{"compound": "tetragonal CaCo2SiSb", "space_group": "I4mm", "system": "-2.4% isotropic strain within the (001) plane", "method": "DFT-r2SCAN", "volume [Å³ per atom]": 16.7}
{"compound": "orthorhombic niobium iron boride Nb3FeB7", "space_group": "Cmcm", "method": "DFT-r2SCAN", "bulk modulus [GPa]": 294}